ZrRuAs [P-62m] was studied in PBEsol, where its London penetration depth without defects equals 102 nm, its coherence length without defects equals 8 nm, its spread of the superconducting gap over the Fermi surface equals 29 % and its depairing current density without defects equals 118 MA/cm².